Simulation summary

PBEsol+DMFT run on NbSiC2 (Pmc21) finished: electronic specific-heat coefficient γ = 3.888 mJ/(mol K²)
r²SCAN run on Cu4Bi2Ca3Sr2O12 (I4/mmm) finished: E_hull = 71 meV/atom, energy of cohesion = 4.67 eV per atom, electronic density of states at the Fermi level N(EF) = 0.11 per eV per atom, unrenormalised electronic heat capacity coefficient = 5.8 mJ/(mol K²), crystal density = 6.20 g cm⁻³, spin-orbit-corrected formation energy per atom = -1.854 eV per atom
r²SCAN run on Nb2B3 (Cmcm) finished: average atomic volume at room temperature = 10.18 Å³/atom, theoretical density at a temperature of 300 K = 7.12 g cm⁻³, bulk modulus without zero-point or thermal effects = 286 GPa, B(0 K) = 279 GPa, B(300 K) = 276 GPa, isobaric heat capacity at room temperature = 87.5 J/(mol K)
PBEsol+DMFT run on Ru9ScY2 (R-3m), using the Y2ScFe9 cell parameters finished: electronic specific-heat coefficient γ = 55.96 mJ/(mol K²)
PBEsol+DMFT run on AgCo(10-10) slab (P-3m1), 7.0 Å thick film finished: electronic specific-heat coefficient γ = 43.96 mJ/(mol K²)
PBEsol+DMFT run on GaNi4Zr2Sb (C2/m) finished: electronic specific-heat coefficient γ = 12.280 mJ/(mol K²)
PBEsol+DMFT run on TiIn3 (I4/mmm) finished: electronic specific-heat coefficient γ = 5.664 mJ/(mol K²)
r²SCAN run on Rh2RuCoLa8 (P2/m) finished: E_hull = 51 meV/atom, energy of cohesion = 4.81 eV per atom, electronic density of states at the Fermi level N(EF) = 0.77 per eV per atom, unrenormalised electronic heat capacity coefficient = 21.8 mJ/(mol K²), crystal density = 6.37 g cm⁻³
r2SCAN+rVV10 run on HgEuBaTe3 (Cmcm) finished: E_hull = 10 meV/atom, energy of cohesion = 3.56 eV per atom, electronic density of states at the Fermi level N(EF) = 0.13 per eV per atom, unrenormalised electronic heat capacity coefficient = 1.92 mJ/(mol K²), crystal density = 6.91 g cm⁻³, spin-orbit-corrected formation energy per atom = -1.414 eV per atom
r²SCAN run on Zr3Ba8Sb4O24 (I4/mmm) finished: lattice vibrational entropy at 50 K = 70 J/(mol K), lattice vibrational entropy at 100 K = 257 J/(mol K), lattice vibrational entropy at 200 K = 624 J/(mol K), lattice vibrational entropy at 298 K = 913 J/(mol K), lattice vibrational entropy at 600 K = 1517 J/(mol K), lattice vibrational entropy at 1000 K = 1997 J/(mol K)
PBEsol+DMFT run on ScNi2Sb (P63/mmc), (10-10) surface, 10.9 Å film finished: electronic specific-heat coefficient γ = 7.812 mJ/(mol K²)
r2SCAN+U+rVV10 run on CoCl3F4 (P-1) finished: E_hull = 63 meV/atom, electronic density of states at the Fermi level N(EF) = 0.19 per eV per atom, unrenormalised electronic heat capacity coefficient = 3.60 mJ/(mol K²), crystal density = 2.76 g cm⁻³